DFT-r2SCAN predicts that TiPtAu₇ intermetallic (space group Imm2, #44) has a bulk modulus of 132 GPa.
MACE-MPA-0 (machine-learned potential) predicts that the tantalum palladium antimonide TaPd₆Sb (space group P4/mmm, #123) has a bulk modulus of 152 GPa.
DFT-r2SCAN gives Ca₄O₁₉Sb₆ (space group I23, #197) a bulk modulus of 111 GPa.
DFT-r2SCAN predicts that Mn2FeSn3 (space group Cmmm) has a bulk modulus of 74 GPa.
DFT-r2SCAN gives NdCr4Al8 (space group I4/mmm) a bulk modulus of 96 GPa.
DFT-r2SCAN gives the strontium nickel silver arsenide Sr₂NiAgAs₄ (space group Amm2, #38) a bulk modulus of 70 GPa.
r2SCAN+rVV10 gives the palladium selenide Pd₂Se₃ (space group Cmcm, #63) a bulk modulus of 34 GPa.
MACE-MPA-0 (machine-learned potential) gives TiVCo4 (space group F-43m) a bulk modulus of 168 GPa.
DFT-r2SCAN gives FeAlSi (space group P4/nmm) a bulk modulus of 132 GPa.
r2SCAN+U gives KNa2BaFeTi3Si4O18 (space group P1) a bulk modulus of 91 GPa.
DFT-r2SCAN gives Zr3Ni8Cu (space group R3m) a bulk modulus of 185 GPa.
DFT-r2SCAN predicts that tristrontium silicate (space group I4/mcm, #140) has a bulk modulus of 96 GPa.